DFT results

DFT (PBEsol) predicts that Mo4PdP5 [P63/mmc, no. 194] has an E_form of -0.68 eV/atom.
DFT (PBE) predicts that BaMo6S8 [R-3] has an E_form of -0.93 eV/atom.
r²SCAN+rVV10 gives RbAlH2F2 [P4/mmm, no. 123] an E_form of -1.95 eV/atom.
WC gives PbSrHfTiO6 [F-43m, no. 216] an E_form of -3.01 eV/atom.
DFT (r2SCAN) predicts that Li9Lu [R-3m, no. 166] (no spin) has an E_form of 0.10 eV/atom.
hybrid DFT (HSE06) gives cubic spinel Zn2GeO4 [Fd-3m] an E_form of -1.59 eV/atom.
rev-vdW-DF2 gives MgGa2Bi2Se [P63/mmc, no. 194] an E_form of -0.25 eV/atom.
Measurements on NaNO3 (R-3c) find a formation enthalpy of -111.54 kcal/mol (soda niter, 298 K). DFT (PBE) predicts that nitratine (NaNO3) [R-3c] (remark: doubtful: it includes the strain energy of another functional's geometry) has an E_form of -0.95 eV/atom.
r²SCAN+rVV10 gives matlockite-type PbIF an E_form of -1.69 eV/atom.
DFT (r2SCAN) predicts that Ca5Lu3As6 [R3, no. 146] has an E_form of -1.41 eV/atom.
DFT (PBEsol) gives FeCoNi [I4mm] an E_form of 0.01 eV/atom.
DFT (PBE) gives WMoC [P213, no. 198] an E_form of 0.16 eV/atom.
DFT (r2SCAN) gives Li2CoSi3 [P4332, no. 212] an E_form of -0.19 eV/atom.
DFT (r2SCAN) gives BaAlH3 [P21/m, no. 11] an E_form of -0.44 eV/atom.
As measured, WOBr3 (phase not stated) has a formation enthalpy of -527 kJ/mol (single crystal). DFT (r2SCAN) gives WOBr3 [P42nm, no. 102] an E_form of -1.09 eV/atom.
DFT (PBEsol) predicts that LuBSe3 [R-3c, no. 167] has an E_form of -0.80 eV/atom.